First-principles data

Q: What does r2SCAN+rVV10 with HSE06 band edges give for the Te(10-10)/Rh₂O₃(010) heterojunction?
A: The valence-band edge of the film above that of the substrate is 1.05 eV and the conduction-band edge of the film above that of the substrate is -1.10 eV.

Task: estimate the DFT (PBEsol) result for trigonal CaInSnH [P3m1].
Answer: VRH shear modulus G 24.04 GPa, isotropic Young's modulus in the Voigt–Reuss–Hill (VRH) scheme 60.43 GPa, elastic stiffness c11 93.20 GPa, elastic stiffness c12 39.36 GPa, elastic stiffness c13 20.80 GPa and elastic stiffness c33 50.10 GPa

Q: What does r2SCAN+rVV10 give for triclinic C₁₀H₁₀AuN₂S₈ [P-1]?
A: The formation energy relative to the convex hull is 201 meV/atom, the cohesive energy of the solid is 4.44 eV/atom, the volumetric mass density is 2.51 g cm⁻³ and the E_form (SOC) is 0.027 eV/atom.

Q: What does WC give for orthorhombic V₂BC [Amm2]?
A: The density of states N(E) averaged over approximately EF ± 0.2 eV is 0.514 states/eV per atom and the mean Fermi speed is 3.964 10⁵ m/s.